Simulation summary

When NiZnSi₂O₆ [C2/c] is calculated with r2SCAN+U, the net spin moment is 0.00 μ_B/atom.
When CeIr2P2 [P4/nmm] is calculated with r2SCAN, the net spin moment is 0.00 μ_B/atom.
We ran r2SCAN on barium ruthenium niobium oxide (Ba₄Ru₃NbO₁₂) [R3̄m] and found that its net spin moment is 0.00 μ_B/atom.
When manganese palladium telluride (Mn₂PdTe₆) [P3̄1m] is calculated with r2SCAN+rVV10, the net spin moment is 0.72 μ_B/atom.
We ran r2SCAN on intermetallic GdYIn₂Al₄ [P4/mmm] (2:2 superlattice) and found that its net spin moment is 0.88 μ_B/atom.
We ran r2SCAN on intermetallic VCr₃Ni₃ [I4mm] and found that its net spin moment is 0.06 μ_B/atom.
We ran r2SCAN on Sr2ZnGeSi2 [P63/mmc] and found that its net spin moment is 0.00 μ_B/atom.
We ran r2SCAN on silver nickel tin sulfide (Ag₂NiSnS₄) [I4̄] and found that its net spin moment is 0.00 μ_B/atom.
We ran r2SCAN on intermetallic Ti₂VGa [P6̄m2] and found that its net spin moment is 0.00 μ_B/atom.
We ran r2SCAN on intermetallic TaFeNiRh [Pmmm] and found that its net spin moment is 0.47 μ_B/atom.
We ran WC on intermetallic FeCoPt₄Ni₄ [P4mm] and found that its net spin moment is 0.88 μ_B/atom.
When lithium silver plutonium bromide (Li₂AgPuBr₈) [P1̄] is calculated with r2SCAN+U, the net spin moment is 0.00 μ_B/atom.
We ran r2SCAN on MgCrIr2 [P4/mmm] and found that its net spin moment is 0.00 μ_B/atom.
When K₃AgMg₄(PO₄)₄·4H₂O [P1] is calculated with r2SCAN, the net spin moment is 0.00 μ_B/atom.
When indium chromium nickel selenide (InCr₄NiSe₈) [F4̄3m] (under uniaxial strain of +0.75% in the [001] direction) is calculated with PBEsol (remark: doubtful), the net spin moment is 0.78 μ_B/atom.
We ran r2SCAN on Cu3SiO3 [P1] and found that its net spin moment is 0.00 μ_B/atom.